Calculated properties

MoO3-II in P21/m was studied in r2SCAN+rVV10, where its rigidity modulus equals 49 GPa and its E equals 116 GPa.

trigonal Bi₂Ge₂Te₅ was studied in r2SCAN+rVV10, where its ratio of absorption cross-section to particle volume for a small sphere suspended in water at wavelengths of 400 to 700 nm equals 6.6 μm²/μm³ and its ratio of absorption cross-section to particle volume for a small sphere suspended in water at wavelengths of 700 to 1350 nm equals 1.8 μm²/μm³.

Within r2SCAN+rVV10, MoTeSe on PtTeS is found to have an E_bind of 16.73 meV/Å^2, a vertical distance between the layers of 3.33 angstrom and an interface dipole of -0.225 eV.

Within r2SCAN+rVV10, I4/mmm Ba₂HfS₄ (001) with a Pm3̄m Sc₃InN (100) overlayer (remark: this method failed a lab check: work of separation) is found to have a work of separation (WoS) of 1.19 J m-2.

Laᵢ in hexagonal La₂O₃ in P3̄m1, no. 164 was studied in hybrid DFT (HSE06), where its PL band width W(300 K) for hole capture by the +2 state equals 0.48 eV.

Within DFT (r2SCAN), PdRhSn₂Sr in P4/nmm, no. 129 is found to have a hyperbolic spectral bandwidth Δ(ħω) of 0.00 eV and a mean interband ε″ (800–2500 nm) of 38.

Within GLLB-SC, Ga₃Hg₃I₃SeTe₂ in P31m, no. 157 is found to have an effective mass of electrons of 0.14 mₑ.

Electrons in BaAl2Si2 in Cmcm was studied in r2SCAN + SOC (remark: The undoped crystal's own electrons and holes change the coefficient by 10 μV/K or more up to 10²¹ per cm³ at 300 K, up to 10²¹ at 600 K and up to 10²¹ at 900 K, and the second set's often at heavier doping and lower temperature too. Those values hang on the overlap, and on giving electrons and holes the same relaxation time. r2SCAN can close a real gap), where its Seebeck coefficient S at room temperature and doping concentration 1e+19 cm⁻³ equals -6 μV K⁻¹, its Seebeck coefficient S at room temperature and doping concentration 1e+20 cm⁻³ equals -6 μV K⁻¹ and its Seebeck coefficient S at room temperature and doping concentration 1e+21 cm⁻³ equals -3 μV K⁻¹.

Interstitial Cu in amorphous Ta2O5 was studied in hybrid DFT (HSE06) (remark: this method failed its lab check; a learned potential made the glass; the carrier often lies away from the defect), where its site-to-site standard deviation of the ε(+1/0) transition level relative to the valence band maximum equals 0.14 eV, its site-to-site standard deviation of the ε(0/-1) transition level relative to the valence band maximum equals 0.22 eV and its site-to-site standard deviation of the ε(+1/-1) transition level relative to the valence band maximum equals 0.12 eV.

Within DFT (r2SCAN), Ge₂Sb₂Ti₅ in Cmce, no. 64 is found to have a mean atomic volume of 18.0 Å3/atom.

Within rVV10, Sn3SeS5 in R3 (-2.25% uniaxial strain along [11-20]) is found to have a lowest ω_opt(Γ) (< 0 if imaginary) of 63.61 cm-1.

Mn5Si3-type Si₃Y₅ was studied in DFT (r2SCAN), where its orientation-averaged linear expansion coefficient α(300 K) equals 9.4 ppm/°C, its mean CLTE, 300 K to 1000 K equals 9.9 ppm/°C, its coefficient of thermal expansion at room temperature in the full quasiharmonic approximation equals 9.7 ppm/°C, its electronic part of the thermal expansion equals 0.1 ppm/°C, its mode-averaged Grüneisen parameter ⟨γ⟩ at room temperature equals 1.30 and its thermal pressure slope αV·KT at room temperature equals 2.1 MPa/K.

NaTmMgCl6 in P-31c was studied in r2SCAN+rVV10 (remark: 4f levels left out), where its hull distance equals 0.0 meV/atom and its density equals 3.22 g/cc.

Within r2SCAN+U, NaMnMoF6 in P-31c is found to have a site-resolved magnetic moment (Mn) of 4.28 μB, a site-resolved magnetic moment (Mo) of 1.77 μB and a site-resolved magnetic moment (F) of 0.06 μB.

Y5Mo2O12 in C2 was studied in r2SCAN+U, where its percent a-axis strain at 1% volumetric strain equals 0.29, its per cent change in b-axis length for a unit-cell volume change of 1 per cent equals 0.40 and its relative change in cell parameter c (%) for a relative volume change of 1% equals 0.30.

CuCm2(SO4)2(TeO3)2 in P-1 was studied in r2SCAN+U, where its mean atomic volume equals 14.0 Å3/atom.